Compound; Symmetry; System; Theory; Result
CuAu-ordered CuAlS2; -; S-on-Al antisite, in the growth that favours it most; r2SCAN with HSE06 band edges; "energy of formation for net charge -2 with the electron chemical potential at the VBM 4.78 eV; energy of formation for net charge -3 with the electron chemical potential at the VBM 7.24 eV"
SrCaSn; Pnma; Mn dopant on a Ca site, in the growth that favours it most; r2SCAN with HSE06 band edges; energy of formation for net charge -1 with the electron chemical potential at the VBM 1.43 eV
GaAlN2; P3m1; N-on-Ga antisite, in the growth that favours it most; r2SCAN with HSE06 band edges; "energy of formation for net charge +2 with the electron chemical potential at the VBM 5.96 eV; energy of formation for net charge +1 with the electron chemical potential at the VBM 6.68 eV; energy of formation for net charge 0 with the electron chemical potential at the VBM 8.78 eV; energy of formation for net charge -1 with the electron chemical potential at the VBM 11.55 eV; energy of formation for net charge -2 with the electron chemical potential at the VBM 15.57 eV"
CdZnTe2; P-4m2; Tb dopant on a Cd site, in the growth that favours it most; r2SCAN+rVV10 with HSE06 band edges; "energy of formation for net charge +1 with the electron chemical potential at the VBM 0.33 eV; energy of formation for net charge 0 with the electron chemical potential at the VBM 2.14 eV; energy of formation for net charge -1 with the electron chemical potential at the VBM 4.22 eV"